Computed values

| Compound | Symmetry | System | Theory | Remark | Result |
|---|---|---|---|---|---|
| hexagonal perovskite Ba₃MgO₉Sb₂ | - | p-type transport | HSE06+SOC | - | 300 K Seebeck coefficient when doped to 1e+18 carriers per cubic centimeter 612 μV K⁻¹; 300 K Seebeck coefficient when doped to 1e+19 carriers per cubic centimeter 417 μV K⁻¹; 300 K Seebeck coefficient when doped to 1e+20 carriers per cubic centimeter 243 μV K⁻¹; 300 K Seebeck coefficient when doped to 1e+21 carriers per cubic centimeter 132 μV K⁻¹ |
| kesterite Cu2ZnSnSe4 | I-4 | electrons | r2SCAN+SOC | The undoped crystal's own electrons and holes change the coefficient by 10 μV/K or more up to 10¹⁸ per cm³ at 300 K, up to 10¹⁹ at 600 K and up to 10¹⁹ at 900 K, and the second set's often at heavier doping and lower temperature too. Those values hang on the gap, and on giving electrons and holes the same relaxation time. r2SCAN usually makes a gap too narrow. HSE06 gives these bands a gap of 0.75 eV | 300 K Seebeck coefficient when doped to 1e+18 carriers per cubic centimeter -97 μV K⁻¹; 300 K Seebeck coefficient when doped to 1e+19 carriers per cubic centimeter -56 μV K⁻¹; 300 K Seebeck coefficient when doped to 1e+20 carriers per cubic centimeter -60 μV K⁻¹ |
| NH4VO2(SO4)·3H2O | P21 | holes | HSE06+SOC | The holes are so heavy that they may hop rather than move in bands, which the calculation assumes | 300 K Seebeck coefficient when doped to 1e+18 carriers per cubic centimeter 786 μV K⁻¹; 300 K Seebeck coefficient when doped to 1e+19 carriers per cubic centimeter 588 μV K⁻¹; 300 K Seebeck coefficient when doped to 1e+20 carriers per cubic centimeter 389 μV K⁻¹; 300 K Seebeck coefficient when doped to 1e+21 carriers per cubic centimeter 186 μV K⁻¹ |
| B₂Rh₂Sr | Fddd | p-type transport | r2SCAN+SOC | The undoped crystal's own electrons and holes change the coefficient by 10 μV/K or more up to 10²¹ per cm³ at 300 K, up to 10²¹ at 600 K and up to 10²¹ at 900 K, and the second set's often at heavier doping and lower temperature too. Those values hang on the overlap, and on giving electrons and holes the same relaxation time. r2SCAN can close a real gap. HSE06 gives these bands no gap | 300 K Seebeck coefficient when doped to 1e+18 carriers per cubic centimeter 13 μV K⁻¹; 300 K Seebeck coefficient when doped to 1e+19 carriers per cubic centimeter 13 μV K⁻¹; 300 K Seebeck coefficient when doped to 1e+20 carriers per cubic centimeter 13 μV K⁻¹; 300 K Seebeck coefficient when doped to 1e+21 carriers per cubic centimeter 17 μV K⁻¹ |
| NaYS₂ (sodium yttrium sulfide) | R-3m | p-type transport | HSE06+SOC | - | 300 K Seebeck coefficient when doped to 1e+18 carriers per cubic centimeter 551 μV K⁻¹; 300 K Seebeck coefficient when doped to 1e+19 carriers per cubic centimeter 359 μV K⁻¹; 300 K Seebeck coefficient when doped to 1e+20 carriers per cubic centimeter 202 μV K⁻¹; 300 K Seebeck coefficient when doped to 1e+21 carriers per cubic centimeter 92 μV K⁻¹ |
| ordered In₀.₅GaAl₀.₅S₃ | C2/c | electron carriers | r2SCAN+SOC | - | 300 K Seebeck coefficient when doped to 1e+18 carriers per cubic centimeter -340 μV K⁻¹; 300 K Seebeck coefficient when doped to 1e+19 carriers per cubic centimeter -181 μV K⁻¹; 300 K Seebeck coefficient when doped to 1e+20 carriers per cubic centimeter -83 μV K⁻¹; 300 K Seebeck coefficient when doped to 1e+21 carriers per cubic centimeter -34 μV K⁻¹ |
| Ag₂Se₃Sn | Imm2 | p-type transport | r2SCAN+SOC | The undoped crystal's own electrons and holes change the coefficient by 10 μV/K or more up to 10²⁰ per cm³ at 300 K, up to 10²⁰ at 600 K and up to 10²⁰ at 900 K, and the second set's often at heavier doping and lower temperature too. Those values, of which some even have their sign reversed, hang on the overlap, and on giving electrons and holes the same relaxation time. r2SCAN can close a real gap | 300 K Seebeck coefficient when doped to 1e+18 carriers per cubic centimeter 4 μV K⁻¹; 300 K Seebeck coefficient when doped to 1e+19 carriers per cubic centimeter 32 μV K⁻¹; 300 K Seebeck coefficient when doped to 1e+20 carriers per cubic centimeter 117 μV K⁻¹; 300 K Seebeck coefficient when doped to 1e+21 carriers per cubic centimeter 21 μV K⁻¹ |
| AgLaSTe | R-3m | p-type transport | HSE06+SOC | - | 300 K Seebeck coefficient when doped to 1e+18 carriers per cubic centimeter 485 μV K⁻¹; 300 K Seebeck coefficient when doped to 1e+19 carriers per cubic centimeter 288 μV K⁻¹; 300 K Seebeck coefficient when doped to 1e+20 carriers per cubic centimeter 108 μV K⁻¹; 300 K Seebeck coefficient when doped to 1e+21 carriers per cubic centimeter 35 μV K⁻¹ |
| tetragonal caesium azide | I4/mcm | electron carriers | r2SCAN+SOC | - | 300 K Seebeck coefficient when doped to 1e+18 carriers per cubic centimeter -546 μV K⁻¹; 300 K Seebeck coefficient when doped to 1e+19 carriers per cubic centimeter -350 μV K⁻¹; 300 K Seebeck coefficient when doped to 1e+20 carriers per cubic centimeter -176 μV K⁻¹; 300 K Seebeck coefficient when doped to 1e+21 carriers per cubic centimeter -77 μV K⁻¹ |
| AgMg2GaSe4 | I-42m | holes | HSE06+SOC | - | 300 K Seebeck coefficient when doped to 1e+18 carriers per cubic centimeter 552 μV K⁻¹; 300 K Seebeck coefficient when doped to 1e+19 carriers per cubic centimeter 360 μV K⁻¹; 300 K Seebeck coefficient when doped to 1e+20 carriers per cubic centimeter 200 μV K⁻¹; 300 K Seebeck coefficient when doped to 1e+21 carriers per cubic centimeter 94 μV K⁻¹ |
| MgTi₂O₅ (magnesium dititanate) | Cmc2₁ | electron carriers | r2SCAN+SOC | - | 300 K Seebeck coefficient when doped to 1e+18 carriers per cubic centimeter -671 μV K⁻¹; 300 K Seebeck coefficient when doped to 1e+19 carriers per cubic centimeter -473 μV K⁻¹; 300 K Seebeck coefficient when doped to 1e+20 carriers per cubic centimeter -277 μV K⁻¹; 300 K Seebeck coefficient when doped to 1e+21 carriers per cubic centimeter -94 μV K⁻¹ |
| CuAuTeSe3 | P21/m | holes | r2SCAN+SOC | The undoped crystal's own electrons and holes change the coefficient by 10 μV/K or more up to 10¹⁹ per cm³ at 300 K, up to 10²⁰ at 600 K and up to 10²⁰ at 900 K, and the second set's often at heavier doping and lower temperature too. Those values, of which some even have their sign reversed, hang on the gap, and on giving electrons and holes the same relaxation time. r2SCAN usually makes a gap too narrow. HSE06 gives these bands a gap of 0.37 eV | 300 K Seebeck coefficient when doped to 1e+18 carriers per cubic centimeter 22 μV K⁻¹; 300 K Seebeck coefficient when doped to 1e+19 carriers per cubic centimeter 143 μV K⁻¹; 300 K Seebeck coefficient when doped to 1e+20 carriers per cubic centimeter 90 μV K⁻¹ |
| F₂O₆P₂Te | P-3 | electron carriers | HSE06+SOC | The electrons are so heavy that they may hop rather than move in bands, which the calculation assumes | 300 K Seebeck coefficient when doped to 1e+18 carriers per cubic centimeter -710 μV K⁻¹; 300 K Seebeck coefficient when doped to 1e+19 carriers per cubic centimeter -512 μV K⁻¹; 300 K Seebeck coefficient when doped to 1e+20 carriers per cubic centimeter -315 μV K⁻¹; 300 K Seebeck coefficient when doped to 1e+21 carriers per cubic centimeter -129 μV K⁻¹ |
| PdPtS₂ | Pmmm | p-type transport | HSE06+SOC | - | 300 K Seebeck coefficient when doped to 1e+18 carriers per cubic centimeter 511 μV K⁻¹; 300 K Seebeck coefficient when doped to 1e+19 carriers per cubic centimeter 321 μV K⁻¹; 300 K Seebeck coefficient when doped to 1e+20 carriers per cubic centimeter 170 μV K⁻¹; 300 K Seebeck coefficient when doped to 1e+21 carriers per cubic centimeter 74 μV K⁻¹ |
| O₄RhSb | I4₁md | electron carriers | r2SCAN+SOC | The undoped crystal's own electrons and holes change the coefficient by 10 μV/K or more up to 10¹⁹ per cm³ at 900 K, and the second set's often at heavier doping and lower temperature too. Those values hang on the gap, and on giving electrons and holes the same relaxation time. r2SCAN usually makes a gap too narrow. HSE06 gives these bands a gap of 1.98 eV | 300 K Seebeck coefficient when doped to 1e+18 carriers per cubic centimeter -399 μV K⁻¹; 300 K Seebeck coefficient when doped to 1e+19 carriers per cubic centimeter -209 μV K⁻¹; 300 K Seebeck coefficient when doped to 1e+20 carriers per cubic centimeter -66 μV K⁻¹; 300 K Seebeck coefficient when doped to 1e+21 carriers per cubic centimeter -45 μV K⁻¹ |
| Sr2Sc2O5 | P4/mmm | holes | HSE06+SOC | - | 300 K Seebeck coefficient when doped to 1e+18 carriers per cubic centimeter 577 μV K⁻¹; 300 K Seebeck coefficient when doped to 1e+19 carriers per cubic centimeter 379 μV K⁻¹; 300 K Seebeck coefficient when doped to 1e+20 carriers per cubic centimeter 183 μV K⁻¹; 300 K Seebeck coefficient when doped to 1e+21 carriers per cubic centimeter 51 μV K⁻¹ |
| Ba₂LaS₅Sn | Cmc2₁ | electron carriers | r2SCAN+SOC | The undoped crystal's own electrons and holes change the coefficient by 10 μV/K or more up to 10²¹ per cm³ at 300 K, up to 10²¹ at 600 K and up to 10²¹ at 900 K, and the second set's often at heavier doping and lower temperature too. Those values, of which some even have their sign reversed, hang on the overlap, and on giving electrons and holes the same relaxation time. r2SCAN can close a real gap. HSE06 gives these bands no gap | 300 K Seebeck coefficient when doped to 1e+18 carriers per cubic centimeter 2 μV K⁻¹; 300 K Seebeck coefficient when doped to 1e+19 carriers per cubic centimeter 2 μV K⁻¹; 300 K Seebeck coefficient when doped to 1e+20 carriers per cubic centimeter 3 μV K⁻¹; 300 K Seebeck coefficient when doped to 1e+21 carriers per cubic centimeter 6 μV K⁻¹ |
| PrP₅ (praseodymium pentaphosphide) | P2₁/m | electron carriers | r2SCAN+SOC | The undoped crystal's own electrons and holes change the coefficient by 10 μV/K or more up to 10¹⁸ per cm³ at 300 K, up to 10¹⁹ at 600 K and up to 10²⁰ at 900 K, and the second set's often at heavier doping and lower temperature too. Those values hang on the gap, and on giving electrons and holes the same relaxation time. r2SCAN usually makes a gap too narrow. In the DFT code and without spin-orbit coupling, HSE06 gives these bands a gap of 0.53 eV | 300 K Seebeck coefficient when doped to 1e+18 carriers per cubic centimeter -202 μV K⁻¹; 300 K Seebeck coefficient when doped to 1e+19 carriers per cubic centimeter -220 μV K⁻¹; 300 K Seebeck coefficient when doped to 1e+20 carriers per cubic centimeter -70 μV K⁻¹ |
| CaCu2S2 | P-3m1 | holes | HSE06+SOC | - | 300 K Seebeck coefficient when doped to 1e+18 carriers per cubic centimeter 544 μV K⁻¹; 300 K Seebeck coefficient when doped to 1e+19 carriers per cubic centimeter 349 μV K⁻¹; 300 K Seebeck coefficient when doped to 1e+20 carriers per cubic centimeter 181 μV K⁻¹; 300 K Seebeck coefficient when doped to 1e+21 carriers per cubic centimeter 60 μV K⁻¹ |
| Cs2RbBiF6 | Fm-3m | electrons | r2SCAN+SOC | The electrons are so heavy that they may hop rather than move in bands, which the calculation assumes | 300 K Seebeck coefficient when doped to 1e+18 carriers per cubic centimeter -784 μV K⁻¹; 300 K Seebeck coefficient when doped to 1e+19 carriers per cubic centimeter -585 μV K⁻¹; 300 K Seebeck coefficient when doped to 1e+20 carriers per cubic centimeter -386 μV K⁻¹; 300 K Seebeck coefficient when doped to 1e+21 carriers per cubic centimeter -178 μV K⁻¹ |
| AlFeRhTi | F-43m | p-type transport | r2SCAN+SOC | The undoped crystal's own electrons and holes change the coefficient by 10 μV/K or more up to 10¹⁹ per cm³ at 600 K and up to 10²⁰ at 900 K, and the second set's often at heavier doping and lower temperature too. Those values hang on the gap, and on giving electrons and holes the same relaxation time. HSE06 gives these bands a gap of 1.28 eV | 300 K Seebeck coefficient when doped to 1e+18 carriers per cubic centimeter 483 μV K⁻¹; 300 K Seebeck coefficient when doped to 1e+19 carriers per cubic centimeter 294 μV K⁻¹; 300 K Seebeck coefficient when doped to 1e+20 carriers per cubic centimeter 122 μV K⁻¹; 300 K Seebeck coefficient when doped to 1e+21 carriers per cubic centimeter 30 μV K⁻¹ |
| Ca2P2S6 | P21/c | electrons | HSE06+SOC | - | 300 K Seebeck coefficient when doped to 1e+18 carriers per cubic centimeter -630 μV K⁻¹; 300 K Seebeck coefficient when doped to 1e+19 carriers per cubic centimeter -432 μV K⁻¹; 300 K Seebeck coefficient when doped to 1e+20 carriers per cubic centimeter -244 μV K⁻¹; 300 K Seebeck coefficient when doped to 1e+21 carriers per cubic centimeter -102 μV K⁻¹ |
| Na₂O₈PdSe₂ | P-1 | electron carriers | HSE06+SOC | The electrons are so heavy that they may hop rather than move in bands, which the calculation assumes | 300 K Seebeck coefficient when doped to 1e+18 carriers per cubic centimeter -728 μV K⁻¹; 300 K Seebeck coefficient when doped to 1e+19 carriers per cubic centimeter -530 μV K⁻¹; 300 K Seebeck coefficient when doped to 1e+20 carriers per cubic centimeter -332 μV K⁻¹; 300 K Seebeck coefficient when doped to 1e+21 carriers per cubic centimeter -141 μV K⁻¹ |
| indium beta-alumina (Al₁₁InO₁₇) | - | electron carriers | r2SCAN+SOC | - | 300 K Seebeck coefficient when doped to 1e+18 carriers per cubic centimeter -658 μV K⁻¹; 300 K Seebeck coefficient when doped to 1e+19 carriers per cubic centimeter -460 μV K⁻¹; 300 K Seebeck coefficient when doped to 1e+20 carriers per cubic centimeter -262 μV K⁻¹; 300 K Seebeck coefficient when doped to 1e+21 carriers per cubic centimeter -72 μV K⁻¹ |